Simulation summary

Q: What does HSE06 give for a Ti-on-Hf substitution (TiHf) in HfO2 [Pca2_1] (remark: the host may rearrange around Ti_Hf(+2))?
A: The spin magnetic moment in the +2 charge state is 2 Bohr magnetons.

Task: estimate the HSE06 result for Ge on C's site next to Si on C's site in C [Fd-3m].
Answer: spin magnetic moment in the +1 charge state 1 Bohr magnetons and spin magnetic moment in the 0 charge state 0 Bohr magnetons